DFT results

Compound; Space group; Method; Calculated band gap with SOC [eV]
ordered VTe0.5Se1.5; P-6m2, hexagonal; r2SCAN+rVV10; 0.00